formula, space group, functional, result
triclinic Si₂N₂H₃Cl₁₃, "P1, #1", r2SCAN+rVV10, unit cell volume (Z = 1) 468.8 Å³
monoclinic Zn₁₆CuMg₇As₁₆, "C2/m, #12", B3LYP, volume of the unit cell 1602 Å³; number of formula units Z 2; volume per atom 20.03 Å³
Be4Te3Se, Amm2, GFN1-xTB (tight binding), unit-cell volume 343.8 Å³; number of formula units Z 2
Cs2KAgF6, Fm-3m, PBE, unit cell volume 831.6 Å³; number of atoms in the cell 40
In2O2ClBr, Pmm2, LDA, volume of the conventional unit cell 118.1 Å³; number of atoms in the cell 6
hexagonal CdRh₆Si₃As, "P6̄m2, #187", r2SCAN, unit-cell volume (11 atoms) 158.4 Å³
monoclinic GeSi₂N₄, "Pm, #6", PET-OMAD-S (machine-learned potential), cell volume V (Z = 2) 155.1 Å³
tetragonal InPt₆Mn, "P4/mmm, #123", PET-OMat-S (machine-learned potential), unit cell volume (Z = 1) 126.7 Å³
Y4RuSn, C2/c, r2SCAN, cell volume (Z = 4) 672.2 Å³
orthorhombic AlCuPt₂, "Pmmm, #47", PBEsol, volume of the conventional unit cell (Z = 1) 54.43 Å³
trigonal Ta₂BaS₆, "P3̄1m, #162", HSE12s, cell volume V (9 atoms) 238.0 Å³
triclinic Ni₂CdAsO₆, "P1, #1", r2SCAN+U, cell volume V (10 atoms) 103.5 Å³; volume per atom 10.35 Å³